DFT results

Formula & Space group & Case & Theory & Result \\
\hline
(11$\bar{2}$0)-oriented CoW surface & R$\bar{3}$m & t$_{film}$ = 8.0 Å & PBEsol+DMFT & electronic heat capacity coefficient γ 12.100 mJ/(mol K²) \\
RuSe$_8$Ta$_3$ & Imm2 & - & r2SCAN+rVV10 & energy above hull 24 meV/atom; cohesive energy 5.26 eV/atom; states at Fermi level 0.30 per eV per atom; unenhanced Sommerfeld coefficient 8.4 mJ/(mol K²); density 8.17 g/cm³; formation energy with spin-orbit coupling -0.815 eV/atom \\
AgCaPtSr & F$\bar{4}$3m & - & r²SCAN & energy above hull 97 meV/atom; cohesive energy 3.67 eV/atom; states at Fermi level 0.56 per eV per atom; unenhanced Sommerfeld coefficient 5.24 mJ/(mol K²); density 7.28 g/cm³; formation energy with spin-orbit coupling -0.530 eV/atom \\
PdRh$_2$Sc$_3$ & P4/mmm & - & r²SCAN & energy above hull 6 meV/atom; cohesive energy 5.52 eV/atom; states at Fermi level 0.41 per eV per atom; unenhanced Sommerfeld coefficient 5.76 mJ/(mol K²); density 7.28 g/cm³ \\
HfO$_6$Sc$_2$Sr & P$\bar{3}$m1 & - & r²SCAN & lowest optical phonon at the zone centre (negative if imaginary) 61.05 cm⁻¹; mean linear thermal expansion coefficient at 300 K 7.895 10⁻⁶/K; mean Grüneisen parameter at 300 K 1.522; heat capacity at constant pressure at 300 K 198.0 J/(mol K); entropy at 298.15 K 211.3 J/(mol K) \\
AlCuSTe & I2$_1$2$_1$2$_1$ & - & PBEsol & lowest optical phonon at the zone centre (negative if imaginary) 53.42 cm⁻¹; mean linear thermal expansion coefficient at 300 K 6.848 10⁻⁶/K; mean Grüneisen parameter at 300 K 0.846; heat capacity at constant pressure at 300 K 91.36 J/(mol K); entropy at 298.15 K 131.68 J/(mol K) \\
MoGeSi & I4mm & - & PBEsol & entropy at 298.15 K 72.63 J/(mol K) \\
K$_2$O$_{19}$Si$_8$Zn$_2$ & C2 & - & r²SCAN & vibrational entropy (50 K) 46 J/(mol K); vibrational entropy (100 K) 152 J/(mol K); vibrational entropy (200 K) 363 J/(mol K); vibrational entropy (298 K) 539 J/(mol K); vibrational entropy (600 K) 952 J/(mol K); vibrational entropy (1000 K) 1308 J/(mol K) \\
Ti3Pt2Ga4 & C2/m & - & r²SCAN & energy above hull 14 meV/atom; cohesive energy 4.84 eV/atom; states at Fermi level 0.35 per eV per atom; unenhanced Sommerfeld coefficient 7.38 mJ/(mol K²); density 9.64 g/cm³; formation energy with spin-orbit coupling -0.749 eV/atom \\
HfTiMoPd & P4mm & - & r²SCAN & energy above hull 12 meV/atom; cohesive energy 5.62 eV/atom; states at Fermi level 0.60 per eV per atom; unenhanced Sommerfeld coefficient 5.64 mJ/(mol K²); density 10.55 g/cm³; formation energy with spin-orbit coupling -0.431 eV/atom \\
Ni$_5$Pt$_6$ & P1 & - & r²SCAN & energy above hull 48 meV/atom; cohesive energy 5.30 eV/atom; states at Fermi level 0.79 per eV per atom; unenhanced Sommerfeld coefficient 20.4 mJ/(mol K²); density 16.38 g/cm³; formation energy with spin-orbit coupling -0.074 eV/atom \\
Ca2PtGe2 & P4/mbm & - & r²SCAN & energy above hull 63 meV/atom; cohesive energy 4.36 eV/atom; states at Fermi level 0.23 per eV per atom; unenhanced Sommerfeld coefficient 2.75 mJ/(mol K²); density 6.71 g/cm³; formation energy with spin-orbit coupling -0.826 eV/atom \\